With r2SCAN+U, we obtain for orthorhombic SnVO4 (space group Cmmm) a constant-volume heat capacity at 50 K of 10.2 J/(mol K), a constant-volume heat capacity at 100 K of 36.6 J/(mol K), a constant-volume heat capacity at 200 K of 83.4 J/(mol K), a constant-volume heat capacity at 298 K of 109.8 J/(mol K), a constant-volume heat capacity at 600 K of 137.4 J/(mol K) and a constant-volume heat capacity at 1000 K of 144.6 J/(mol K).
With r2SCAN+rVV10, we obtain for monoclinic NiGeSe3 (space group C2/m) a constant-volume heat capacity at 50 K of 39.0 J/(mol K), a constant-volume heat capacity at 100 K of 76.5 J/(mol K), a constant-volume heat capacity at 200 K of 107.0 J/(mol K), a constant-volume heat capacity at 298 K of 116.0 J/(mol K), a constant-volume heat capacity at 600 K of 122.5 J/(mol K) and a constant-volume heat capacity at 1000 K of 124.0 J/(mol K).
Calculations on monoclinic KHoBeF6 (space group P21/m) with r2SCAN yield a constant-volume heat capacity at 50 K of 40.5 J/(mol K), a constant-volume heat capacity at 100 K of 93.6 J/(mol K), a constant-volume heat capacity at 200 K of 153.9 J/(mol K), a constant-volume heat capacity at 298 K of 180.9 J/(mol K), a constant-volume heat capacity at 600 K of 210.6 J/(mol K) and a constant-volume heat capacity at 1000 K of 218.7 J/(mol K).
With r2SCAN, we obtain for Ni2NbAl (space group Fm-3m) a constant-volume heat capacity at 50 K of 30.0 J/(mol K), a constant-volume heat capacity at 100 K of 60.8 J/(mol K), a constant-volume heat capacity at 200 K of 85.6 J/(mol K), a constant-volume heat capacity at 298 K of 92.8 J/(mol K), a constant-volume heat capacity at 600 K of 98.0 J/(mol K) and a constant-volume heat capacity at 1000 K of 99.2 J/(mol K).
With r2SCAN, we obtain for Zr5TaSi4 (space group P4/m) a constant-volume heat capacity at 50 K of 38 J/(mol K), a constant-volume heat capacity at 100 K of 117 J/(mol K), a constant-volume heat capacity at 200 K of 196 J/(mol K), a constant-volume heat capacity at 298 K of 222 J/(mol K), a constant-volume heat capacity at 600 K of 242 J/(mol K) and a constant-volume heat capacity at 1000 K of 247 J/(mol K).
With r2SCAN, we obtain for CoGa2Se4 (space group I-4) a constant-volume heat capacity at 50 K of 55.3 J/(mol K), a constant-volume heat capacity at 100 K of 111.3 J/(mol K), a constant-volume heat capacity at 200 K of 153.3 J/(mol K), a constant-volume heat capacity at 298 K of 164.5 J/(mol K), a constant-volume heat capacity at 600 K of 172.2 J/(mol K) and a constant-volume heat capacity at 1000 K of 173.6 J/(mol K).
Calculations on Si2Te (space group Cmcm) with r2SCAN+rVV10 yield a constant-volume heat capacity at 50 K of 20.7 J/(mol K), a constant-volume heat capacity at 100 K of 35.7 J/(mol K), a constant-volume heat capacity at 200 K of 55.5 J/(mol K), a constant-volume heat capacity at 298 K of 64.2 J/(mol K), a constant-volume heat capacity at 600 K of 72.0 J/(mol K) and a constant-volume heat capacity at 1000 K of 73.8 J/(mol K).
With r2SCAN, we obtain for DyNiSb (space group F-43m) a constant-volume heat capacity at 50 K of 25.2 J/(mol K), a constant-volume heat capacity at 100 K of 53.7 J/(mol K), a constant-volume heat capacity at 200 K of 68.7 J/(mol K), a constant-volume heat capacity at 298 K of 72.0 J/(mol K), a constant-volume heat capacity at 600 K of 74.1 J/(mol K) and a constant-volume heat capacity at 1000 K of 74.7 J/(mol K).
With r2SCAN+rVV10, we obtain for CaAuBi (space group F-43m) a constant-volume heat capacity at 50 K of 38.7 J/(mol K), a constant-volume heat capacity at 100 K of 59.7 J/(mol K), a constant-volume heat capacity at 200 K of 70.2 J/(mol K), a constant-volume heat capacity at 298 K of 72.6 J/(mol K), a constant-volume heat capacity at 600 K of 74.4 J/(mol K) and a constant-volume heat capacity at 1000 K of 74.7 J/(mol K).
Calculations on CsUO2(NO3)3 (space group R-3c) with r2SCAN yield a constant-volume heat capacity at 50 K of 101 J/(mol K), a constant-volume heat capacity at 100 K of 166 J/(mol K), a constant-volume heat capacity at 200 K of 222 J/(mol K), a constant-volume heat capacity at 298 K of 261 J/(mol K), a constant-volume heat capacity at 600 K of 334 J/(mol K) and a constant-volume heat capacity at 1000 K of 370 J/(mol K).
Calculations on Ta2VO6 (space group C2/m) with r2SCAN+U yield a constant-volume heat capacity at 50 K of 27.0 J/(mol K), a constant-volume heat capacity at 100 K of 75.6 J/(mol K), a constant-volume heat capacity at 200 K of 136.8 J/(mol K), a constant-volume heat capacity at 298 K of 169.2 J/(mol K), a constant-volume heat capacity at 600 K of 206.1 J/(mol K) and a constant-volume heat capacity at 1000 K of 216.9 J/(mol K).
Calculations on YBiO4 (space group P21/c) with r2SCAN yield a constant-volume heat capacity at 50 K of 20.4 J/(mol K), a constant-volume heat capacity at 100 K of 52.8 J/(mol K), a constant-volume heat capacity at 200 K of 96.6 J/(mol K), a constant-volume heat capacity at 298 K of 118.8 J/(mol K), a constant-volume heat capacity at 600 K of 140.4 J/(mol K) and a constant-volume heat capacity at 1000 K of 146.4 J/(mol K).
Calculations on AgCu4F7 (space group Imm2) with r2SCAN yield a constant-volume heat capacity at 50 K of 82 J/(mol K), a constant-volume heat capacity at 100 K of 160 J/(mol K), a constant-volume heat capacity at 200 K of 234 J/(mol K), a constant-volume heat capacity at 298 K of 264 J/(mol K), a constant-volume heat capacity at 600 K of 289 J/(mol K) and a constant-volume heat capacity at 1000 K of 295 J/(mol K).
Calculations on cubic Fe2Sc2O7 (space group Fd-3m) with r2SCAN+U yield a constant-volume heat capacity at 50 K of 26 J/(mol K), a constant-volume heat capacity at 100 K of 86 J/(mol K), a constant-volume heat capacity at 200 K of 174 J/(mol K), a constant-volume heat capacity at 298 K of 217 J/(mol K), a constant-volume heat capacity at 600 K of 257 J/(mol K) and a constant-volume heat capacity at 1000 K of 268 J/(mol K).
Calculations on antiperovskite Sr3SnO (space group Pm-3m) with r2SCAN+rVV10 yield a constant-volume heat capacity at 50 K of 51.0 J/(mol K), a constant-volume heat capacity at 100 K of 88.0 J/(mol K), a constant-volume heat capacity at 200 K of 111.5 J/(mol K), a constant-volume heat capacity at 298 K of 118.5 J/(mol K), a constant-volume heat capacity at 600 K of 123.0 J/(mol K) and a constant-volume heat capacity at 1000 K of 124.0 J/(mol K).
Calculations on orthorhombic BaCuScSe3 (space group Cmcm) with r2SCAN yield a constant-volume heat capacity at 50 K of 58.2 J/(mol K), a constant-volume heat capacity at 100 K of 109.2 J/(mol K), a constant-volume heat capacity at 200 K of 137.4 J/(mol K), a constant-volume heat capacity at 298 K of 144.0 J/(mol K), a constant-volume heat capacity at 600 K of 148.2 J/(mol K) and a constant-volume heat capacity at 1000 K of 149.4 J/(mol K).
With r2SCAN+rVV10, we obtain for monoclinic ScSb3S6 (space group P21/m) a constant-volume heat capacity at 50 K of 70 J/(mol K), a constant-volume heat capacity at 100 K of 145 J/(mol K), a constant-volume heat capacity at 200 K of 210 J/(mol K), a constant-volume heat capacity at 298 K of 230 J/(mol K), a constant-volume heat capacity at 600 K of 244 J/(mol K) and a constant-volume heat capacity at 1000 K of 248 J/(mol K).
With r2SCAN, we obtain for Pt2Sc2O7 (space group Fd-3m) a constant-volume heat capacity at 50 K of 20 J/(mol K), a constant-volume heat capacity at 100 K of 69 J/(mol K), a constant-volume heat capacity at 200 K of 152 J/(mol K), a constant-volume heat capacity at 298 K of 199 J/(mol K), a constant-volume heat capacity at 600 K of 251 J/(mol K) and a constant-volume heat capacity at 1000 K of 265 J/(mol K).
Calculations on zinc-blende MgSe (space group F-43m) with r2SCAN+rVV10 yield a constant-volume heat capacity at 50 K of 14.0 J/(mol K), a constant-volume heat capacity at 100 K of 28.0 J/(mol K), a constant-volume heat capacity at 200 K of 41.4 J/(mol K), a constant-volume heat capacity at 298 K of 45.8 J/(mol K), a constant-volume heat capacity at 600 K of 48.8 J/(mol K) and a constant-volume heat capacity at 1000 K of 49.4 J/(mol K). When MgSe (rock salt, Fm-3m) is measured, the heat capacity is 47.98 J/(mol K) (298 K).
Calculations on NaCaAsO4 (space group Pnma) with r2SCAN yield a constant-volume heat capacity at 50 K of 21.0 J/(mol K), a constant-volume heat capacity at 100 K of 60.9 J/(mol K), a constant-volume heat capacity at 200 K of 109.2 J/(mol K), a constant-volume heat capacity at 298 K of 133.0 J/(mol K), a constant-volume heat capacity at 600 K of 160.3 J/(mol K) and a constant-volume heat capacity at 1000 K of 169.4 J/(mol K).
With r2SCAN, we obtain for Cu2CdSiSe4 (space group I-42m) a constant-volume heat capacity at 50 K of 72.0 J/(mol K), a constant-volume heat capacity at 100 K of 131.2 J/(mol K), a constant-volume heat capacity at 200 K of 173.6 J/(mol K), a constant-volume heat capacity at 298 K of 186.4 J/(mol K), a constant-volume heat capacity at 600 K of 196.0 J/(mol K) and a constant-volume heat capacity at 1000 K of 198.4 J/(mol K).
With r2SCAN, we obtain for rhombohedral Sr4HfO6 (space group R-3c) a constant-volume heat capacity at 50 K of 54 J/(mol K), a constant-volume heat capacity at 100 K of 124 J/(mol K), a constant-volume heat capacity at 200 K of 202 J/(mol K), a constant-volume heat capacity at 298 K of 235 J/(mol K), a constant-volume heat capacity at 600 K of 263 J/(mol K) and a constant-volume heat capacity at 1000 K of 271 J/(mol K).
Calculations on Sr3P4O13 (space group P-1) with r2SCAN yield a constant-volume heat capacity at 50 K of 68 J/(mol K), a constant-volume heat capacity at 100 K of 156 J/(mol K), a constant-volume heat capacity at 200 K of 264 J/(mol K), a constant-volume heat capacity at 298 K of 332 J/(mol K), a constant-volume heat capacity at 600 K of 430 J/(mol K) and a constant-volume heat capacity at 1000 K of 470 J/(mol K).
With r2SCAN, we obtain for monoclinic aluminium selenide (Al2Se3) (space group Cc) a constant-volume heat capacity at 50 K of 36.5 J/(mol K), a constant-volume heat capacity at 100 K of 68.0 J/(mol K), a constant-volume heat capacity at 200 K of 100.0 J/(mol K), a constant-volume heat capacity at 298 K of 112.0 J/(mol K), a constant-volume heat capacity at 600 K of 121.0 J/(mol K) and a constant-volume heat capacity at 1000 K of 123.5 J/(mol K). Experimentally, it has a heat capacity of 118 J/(mol K) (monoclinic, 298.15 K).